Computed values

compound, symmetry, theory, result
rhombohedral vanadium bismuth antimonide (V₃BiSb), R-3m, DFT (r2SCAN), unit cell volume (hexagonal axes) 548.0 Å³; number of formula units Z 6
VTa4TiC6, P-3m1, DFT (PBEsol), cell volume V (12 atoms) 125.2 Å³
B2 TaRu, Pm-3m, optB86b-vdW, cell volume (Z = 1) 31.45 Å³; volume per atom 15.72 Å³
tetragonal Sc-Pd-In compound ScPd₄In₃, I4/mmm, DFT (r2SCAN), volume of the conventional unit cell 278.9 Å³; number of atoms in the cell 16
tetragonal Y-Zn-Ga-Al compound YZnGa₂Al, I-4m2, DFT (r2SCAN), unit cell volume (Z = 2) 183.6 Å³
orthorhombic strontium copper zinc fluoride (SrCuZnF₇), Imma, DFT (r2SCAN), cell volume 546.4 Å³; number of atoms in the cell 40; volume per atom 13.66 Å³
monoclinic cesium iron chloride (CsFeCl₄), C2/m, r2SCAN+U+rVV10, conventional cell volume 624.5 Å³; number of atoms in the cell 24
cubic Ga₃BN₄, P-43m, PBEsol+D4, cell volume 77.02 Å³; number of atoms in the cell 8; volume per atom 9.628 Å³
CsLi2I3, P-4m2, r2SCAN+rVV10, unit cell volume (6 atoms) 221.2 Å³; volume per atom 36.86 Å³
orthorhombic gallium aluminum arsenide (Ga₂AlAs₃), Pmm2, DFT (PBEsol), unit cell volume 272.7 Å³; number of formula units Z 2; volume per atom 22.73 Å³
tetragonal lanthanum iridium copper carbide (La₂IrCuC), P4/mmm, SevenNet-0 (machine-learned potential), cell volume 111.5 Å³; number of atoms in the cell 5
hexagonal SrOHCl, P6₃mc, DFT (r2SCAN), unit cell volume (8 atoms) 148.5 Å³; volume per atom 18.56 Å³